Crystal & Symmetry & Functional & g(E$_{F}$) [per eV per atom] \\
\hline
hexagonal Ru$_{6}$Li$_{2}$NaO$_{12}$ & P$\bar{6}$ & DFT-r2SCAN & 0.32 \\
monoclinic AuPd$_{8}$Sc$_{2}$ & C2/m & DFT-r2SCAN & 0.36 \\
tetragonal Re$_{3}$Gd$_{2}$Si$_{5}$ & P4/mnc & DFT-r2SCAN & 0.38 \\
hexagonal Zn$_{2}$Ca & P6$_{3}$/mmc & DFT-r2SCAN & 0.43 \\
monoclinic Au$_{3}$AgLa$_{4}$ & Pm & DFT-r2SCAN & 0.69 \\
tetragonal PtNiMn$_{2}$N & P4/mmm & DFT-r2SCAN & 0.29 \\
Sc5Ga2Ge & I4/mcm & DFT-r2SCAN & 0.72 \\
orthorhombic CuPtSr & Imma & DFT-r2SCAN & 0.24 \\
hexagonal ytterbium & P6$_{3}$/mmc & DFT-r2SCAN & 1.11 \\
tetragonal WNb$_{2}$B$_{2}$ & P4/mbm & DFT-r2SCAN & 0.25 \\
orthorhombic ZnAuCu$_{2}$ & Pmm2 & DFT-r2SCAN & 0.28 \\
orthorhombic AlNb$_{4}$ & Fmmm & DFT-r2SCAN & 0.84 \\
monoclinic NiNb$_{2}$Ge$_{2}$ & C2/m & DFT-r2SCAN & 0.21 \\
cubic RhRuTiMg & F$\bar{4}$3m & DFT-r2SCAN & 0.61 \\
rhombohedral InAg$_{6}$Mg$_{8}$ & R$\bar{3}$ & DFT-r2SCAN & 0.41 \\
tetragonal In$_{9}$ScY$_{2}$ & P4/mmm & DFT-r2SCAN & 0.47 \\
Y3Au4Ga4 & Immm & DFT-r2SCAN & 0.39 \\
rhombohedral InZn$_{3}$Sb$_{3}$ & R$\bar{3}$ & r²SCAN+rVV10 & 0.31 \\
CoRuRh6 & P4/mmm & DFT-r2SCAN & 0.95 \\
PaPd6Tl & P4/mmm & DFT-r2SCAN & 0.14 \\
monoclinic Sn$_{4}$IrRh$_{2}$ & C2/m & DFT-r2SCAN & 0.40 \\
orthorhombic Y$_{4}$PSe$_{3}$ & Cmmm & DFT-r2SCAN & 0.37 \\
monoclinic Ga$_{3}$V$_{4}$Y$_{2}$C$_{3}$ & C2/c & DFT-r2SCAN & 0.59 \\
tetragonal Sn$_{4}$ZnAg$_{3}$Ba$_{2}$ & P$\bar{4}$m2 & DFT-r2SCAN & 0.40 \\